Simulation summary

Crystal  Symmetry  Method  Result
Mg<sub>2</sub>SnTe<sub>4</sub>  I-42m, No. 121  DFT-r2SCAN  conventional cell volume (14 atoms) 511.7 Å³
Nb<sub>2</sub>S<sub>3</sub>Te  P3m1, No. 156  rev-vdW-DF2  unit cell volume 125.8 Å³; number of formula units Z 1
Ba<sub>3</sub>CaPd  Cm, No. 8  BEEF-vdW  conventional cell volume 920.8 Å³; number of formula units Z 4; volume per atom 46.04 Å³
potassium hexafluorovanadate(V)  R-3m, No. 166  DFT-PBE  volume of the unit cell (hexagonal axes) 379.2 Å³; number of formula units Z 3; volume per atom 15.80 Å³
Be<sub>2</sub>Si<sub>2</sub>Bi<sub>3</sub>Sb  C2, No. 5  TM  cell volume V 414.3 Å³; number of formula units Z 2
VCuPd<sub>2</sub>  I-4m2, No. 119  DFT-HSE06  unit cell volume (Z = 2) 113.5 Å³
Mo3WIr2Cu2  C222  DFT-r2SCAN  unit cell volume 227.7 Å³; number of atoms in the cell 16; volume per atom 14.23 Å³
B<sub>2</sub>NP  P-6m2, No. 187  rev-vdW-DF2  unit cell volume (4 atoms) 49.08 Å³; volume per atom 12.27 Å³
aluminium antimonide  Pm-3m, No. 221  DFT (LDA)  cell volume V (2 atoms) 42.43 Å³
Ta<sub>3</sub>C<sub>2</sub>  R-3c, No. 167  DFT-PBEsol  cell volume (hexagonal axes) 377.8 Å³; number of formula units Z 6
HfCuGa  P-6m2, No. 187  DFT-HSE06  volume of the conventional unit cell 98.02 Å³; number of formula units Z 2
Al<sub>7</sub>P<sub>3</sub>As<sub>4</sub>  R3m, No. 160  DFT-r2SCAN  volume of the conventional unit cell (hexagonal axes) 918.0 Å³; number of atoms in the cell 42
RbScTe<sub>2</sub>  R-3m, No. 166  DFT-PBE  cell volume (hexagonal axes) 415.8 Å³; number of formula units Z 3; volume per atom 34.65 Å³
Li<sub>2</sub>ScGe<sub>2</sub>  I4/mmm, No. 139  DFT-r2SCAN  cell volume V (Z = 2) 170.7 Å³
Ti<sub>3</sub>Mg<sub>2</sub>  R-3m, No. 166  PET-OMat-S (machine-learned potential)  unit-cell volume (hexagonal axes, Z = 3) 285.1 Å³
RbAlAsH  R3m  DFT-r2SCAN  volume of the conventional unit cell (hexagonal axes) 278.9 Å³; number of atoms in the cell 12